compound  symmetry  theory  result
Hf2MnCo5B2  P4/mbm  r²SCAN  mean Bader charge on hafnium atoms 1.66 e; mean Bader charge on manganese atoms 0.43 e; mean Bader charge on cobalt atoms -0.49 e; mean Bader charge on boron atoms -0.64 e
Ag1 As2 Sr2  #12  r2SCAN+rVV10  mean Bader charge on strontium atoms 1.41 e; mean Bader charge on silver atoms -0.31 e; mean Bader charge on arsenic atoms -1.26 e
Fe2P2O7·2H2O  P21/c  r2SCAN+U  mean Bader charge on iron atoms 1.56 e; mean Bader charge on hydrogen atoms 0.63 e; mean Bader charge on phosphorus atoms 3.87 e; mean Bader charge on oxygen atoms -1.49 e
F5 Pb2 Rb1  #71  r²SCAN  mean Bader charge on rubidium atoms 0.91 e; mean Bader charge on lead atoms 1.57 e; mean Bader charge on fluorine atoms -0.81 e
Cu1 Rh6 Zn1  #12  r²SCAN  mean Bader charge on rhodium atoms -0.12 e; mean Bader charge on copper atoms 0.23 e; mean Bader charge on zinc atoms 0.50 e
Bi2 Ce1 Li2 Na1  #164  r2SCAN+rVV10  mean Bader charge on sodium atoms 0.79 e; mean Bader charge on lithium atoms 0.86 e; mean Bader charge on cerium atoms 1.52 e; mean Bader charge on bismuth atoms -2.01 e
AuAmBr6  C2/m  r2SCAN+rVV10  mean Bader charge on gold atoms 0.55 e; mean Bader charge on americium atoms 1.86 e; mean Bader charge on bromine atoms -0.40 e
F1 Mn1 O1  #6  r2SCAN+U  mean Bader charge on manganese atoms 1.91 e; mean Bader charge on oxygen atoms -1.13 e; mean Bader charge on fluorine atoms -0.77 e
Bi6 Ir1 Ru1  #12  r2SCAN+rVV10  mean Bader charge on ruthenium atoms -0.45 e; mean Bader charge on iridium atoms -0.82 e; mean Bader charge on bismuth atoms 0.21 e
Ba1 Ga2 Pd2  #15  r²SCAN  mean Bader charge on barium atoms 1.31 e; mean Bader charge on palladium atoms -0.79 e; mean Bader charge on gallium atoms 0.13 e
Cl12 K1 Pu4  #204  r2SCAN+U  mean Bader charge on potassium atoms 0.90 e; mean Bader charge on plutonium atoms 1.98 e; mean Bader charge on chlorine atoms -0.74 e
Ba1 F5 In1  #71  r²SCAN  mean Bader charge on barium atoms 1.76 e; mean Bader charge on indium atoms 2.21 e; mean Bader charge on fluorine atoms -0.79 e